Simulation summary

crystal, space group, functional, result
hexagonal ordered Rb0.5Na0.5Tl2, P6/mmm, r²SCAN, width of hyperbolic range 0.61 eV; mean interband ε2 from 800 to 2500 nm 22
monoclinic Al4EuO12Pr3, C2, r²SCAN, electron density of states mass 8.5 m_e; effective density of conduction states at 300 K 6.2e+20 per cm³; distance to the next conduction band of its spin 4.66 eV; distance to the conduction bottom of the other spin 3.92 eV; hole mass 4.6 m_e; hole density of states mass 4.5 m_e
C10H22Cl6Ga2Se2, P-1, r2SCAN+rVV10, shear modulus 5.2 GPa; Young's modulus 13.6 GPa; Poisson ratio 0.30; density 2.11 g/cm³; hydrostatic bulk modulus 10.8 GPa; universal anisotropy index 3.1
rhombohedral AlRh3Sr2, R-3m, GGA-PBEsol, formation energy -0.43 eV/atom